Simulation summary

1. Y3Al2 (No. 127): r2SCAN states at the Fermi level 0.79 per eV per atom
2. Ca2YMg6 (No. 191): r2SCAN states at the Fermi level 0.78 per eV per atom
3. ScZrTi (P-6m2): r2SCAN states at the Fermi level 0.96 per eV per atom
4. LaPd5 (No. 191): r2SCAN states at the Fermi level 0.99 per eV per atom
5. Sc3CrC3 (No. 63): r2SCAN states at the Fermi level 0.34 per eV per atom
6. La8NiGa2 (C2/m): r2SCAN states at the Fermi level 0.81 per eV per atom
7. Sc4Rh2PdAg (No. 166): r2SCAN states at the Fermi level 0.57 per eV per atom
8. Mg2Ag3Zn (No. 65): r2SCAN states at the Fermi level 0.23 per eV per atom
9. CoPt3 (No. 166): r2SCAN states at the Fermi level 0.92 per eV per atom
10. SrZnIn4 (No. 63): r2SCAN states at the Fermi level 0.33 per eV per atom
11. Tb2Tl (No. 59): r2SCAN states at the Fermi level 0.45 per eV per atom
12. Sc5Rh6Zn (Immm): r2SCAN states at the Fermi level 0.27 per eV per atom
13. Cr3RhTe8 (No. 166): r²SCAN+rVV10 states at the Fermi level 0.44 per eV per atom
14. Ca2Ir2Ge2C (C2/m): r2SCAN states at the Fermi level 0.42 per eV per atom
15. V5GaSi2 (I4/mcm): r2SCAN states at the Fermi level 0.40 per eV per atom
16. Sr4PdAg2 (No. 12): r2SCAN states at the Fermi level 0.42 per eV per atom
17. La2WCrC3 (No. 8): r2SCAN states at the Fermi level 0.45 per eV per atom
18. SrLa2YIr (No. 123): r2SCAN states at the Fermi level 0.98 per eV per atom
19. Sc6PtGa2 (Immm): r2SCAN states at the Fermi level 0.59 per eV per atom
20. AgAuSe2 (No. 12): r2SCAN states at the Fermi level 0.14 per eV per atom
21. Ta5Nb6W (No. 71): r2SCAN states at the Fermi level 1.20 per eV per atom
22. ZnAs (No. 44): r2SCAN states at the Fermi level 0.25 per eV per atom
23. Am7O12 (No. 148): r2SCAN states at the Fermi level 0.39 per eV per atom
24. TaIrTe4 (No. 31): r²SCAN+rVV10 states at the Fermi level 0.15 per eV per atom